| compound | symmetry | theory | formation energy [eV per atom] |
|---|---|---|---|
| magnesium triflate | R-3 | r2SCAN+rVV10 | -1.8 |